Simulation summary

## Cs3CoF5 (P4/mbm, tetragonal)
r²SCAN results
remark: another spin order may be lower
net moment: 3.01 μB/formula unit

## TlAlTe2 (I4/mcm, tetragonal)
r²SCAN+rVV10 results
magnetic moment: 0.00 μB/formula unit

## SrIr2P2 (P3_221, trigonal)
r²SCAN results
total spin moment: 0.00 μB per formula unit

## Sb4As3Se (Pm, monoclinic)
r²SCAN+rVV10 results
magnetic moment per formula unit: 0.00 μB

## NaTl3Pa2S6 (C2/m, monoclinic)
r²SCAN+rVV10 results
net magnetic moment: 0.00 μB per formula unit

## RbKO (R-3m, rhombohedral)
r²SCAN results
total magnetic moment per formula unit: 0.00 μB

## Ti2TaVO8 (Pmm2, orthorhombic)
PBEsol results
remark: another spin order may be lower
magnetic moment per formula unit: 1.58 μB

## beta-gallium selenide (P6_3/mmc, hexagonal)
HSE06+D3 results
net moment per formula unit: 0.00 μB

## MnZn (Pm-3m, cubic)
revPBE results
remark: not the ground state
magnetic moment per formula unit: 3.28 μB

## Na2CeO3 (C2/m)
r²SCAN+rVV10 results
M_tot: 0.00 μB per formula unit

## Cs2TeO3 (P321)
r²SCAN results
net moment per formula unit: 0.00 μB

## MnCo2In3 (P4/mmm, tetragonal)
LDA results
remark: another spin order may be lower
net moment per formula unit: 2.46 μB

## MnFe6Ga (P-6m2, hexagonal)
LDA results
remark: doubtful
total spin moment: 5.70 μB/formula unit

## BaZnBr4 (Pbcn)
r²SCAN+rVV10 results
magnetic moment: 0.00 μB per formula unit

## FePdS2 (P-6m2, hexagonal)
PBEsol results
remark: doubtful; another spin order may be lower
magnetic moment: 1.07 μB/formula unit

## Zn3AsICl2 (Pm, monoclinic)
r²SCAN+rVV10 results
M_tot: 0.00 μB per formula unit

## Ba2PbWO6 (R-3)
r²SCAN results
total magnetic moment: 0.00 μB per formula unit

## Os2AlSi (P4/mmm, tetragonal)
r²SCAN results
net magnetic moment: 0.00 μB per formula unit

## ThTl3 (Pm-3m, cubic)
r²SCAN results
magnetic moment: 0.00 μB per formula unit

## CoW (Pm-3m, cubic)
LDA results
remark: not the ground state
total magnetic moment: 0.00 μB per formula unit

## CrMnP2S6 (C2, monoclinic)
LDA results
remark: another spin order may be lower
total spin moment: 7.03 μB/formula unit

## CoAg (R-3m)
revPBE results
remark: another spin order may be lower
magnetic moment: 1.75 μB/formula unit

## Li3LaGdNb19O32 (P1, triclinic)
r²SCAN results
remark: the magnetic order is undecided
net moment per formula unit: 7.00 μB

## TaNb4Sb2Te2 (Cm, monoclinic)
r²SCAN+rVV10 results
magnetic moment: 0.00 μB per formula unit

## Hf5NiSn3 (P6_3/mcm, hexagonal)
PBE results
total magnetic moment: 0.00 μB per formula unit

## La4CuAu2As8 (C2)
r²SCAN results
magnetic moment per formula unit: 0.00 μB

## α-gallium oxyhydroxide (Pnma, orthorhombic)
r²SCAN+rVV10 results
magnetic moment per formula unit: 0.00 μB

## CaSnTeO6 (P312, trigonal)
HSE06 results
net magnetic moment per f.u.: 0.00 μ_B

## Ca2Mn2O5 (Pbam, orthorhombic)
PBEsol results
remark: not the ground state
magnetic moment: 8.00 μB/formula unit

## Zr5HgPb3 (P6_3/mcm, hexagonal)
r²SCAN results
total magnetic moment per formula unit: 0.00 μB

## Hf3Sn2C2 (R-3m, rhombohedral)
r²SCAN results
total magnetic moment: 0.00 μB per formula unit

## NbV3O8 (Cmmm, orthorhombic)
rev-vdW-DF2+U results
magnetic moment per formula unit: 4.00 μB